## AlCr4 (01-15) surface (R-3m, No. 166)
DFT-r2SCAN results
γ_surf: 2.43 J/m^2

## C16H10HgN4S4 (C2, No. 5), -2.4% (001) biaxial strain
HSE06+D3 results
first-shell S bond distance (max.): 1.720 Å

## tetragonal barium metatitanate, arsenic atom occupying an oxygen lattice site, site 1b, x/a = 0.5, y/b = 0.5, z/c = 0.04
r²SCAN with HSE06 band edges results
remark: further charges may be stable; By its imaginary polar vibration the perfect crystal would distort at 0 K, and these numbers are for the undistorted form
PL band width W(300 K) for hole capture by the -1 state: 0.53 eV

## Cr4MgS8 (R-3m, No. 166)
DFT-r2SCAN results
DOS at EF: 0.33 per eV per atom

## Cs2KPa2O7 (I4/mmm)
DFT-r2SCAN results
average atomic basin volume of cesium from Bader analysis: 34.2 Å3
average atomic basin volume of potassium from Bader analysis: 18.9 Å3
average atomic basin volume of protactinium from Bader analysis: 15.5 Å3
average atomic basin volume of oxygen from Bader analysis: 16.0 Å3

## BiPtBa (C2/m, No. 12)
r²SCAN+rVV10 results
unsigned quadrupole coupling constant (QCC) of Bi: 471 MHz
highest-frequency Bi NQR line: 74.7 MHz

## AlCdAsSe (R3m, No. 160), -3% (0001) biaxial strain, out-of-plane dimension fixed
DFT-r2SCAN results
nearest-neighbor distance averaged over all atoms: 2.440 Å
d_min(Se–first shell): 2.389 Å
first-shell Se bond distance (max.): 2.610 Å

## Hf3YN4 (P63/mmc, No. 194)
r²SCAN+SOC results
ΔHf: -1.91 eV/atom

## Tl3In2P3S3 (Pmm2)
MS1 results
ΔHf: -0.09 eV/atom

## tetragonal Mn2Au(001)/marcasite-type OsSb2(101) interface
r²SCAN+rVV10 results
shortest distance across the interface: 2.55 Å
interface dipole potential: -0.96 eV

## half-Heusler RhHfSb (110) surface, terminated by RhHfSb over RhHfSb
DFT-r2SCAN results
height of occupied surface states above the valence-band maximum (VBM): 0.18 eV
energy of the lowest unoccupied surface state below the CBM: 0.80 eV
isotropic surface stress f (tensile positive): 1.7 N/m

## Pd5Te6 (C2/m, No. 12)
DFT-r2SCAN results
DOS at EF: 0.62 per eV per atom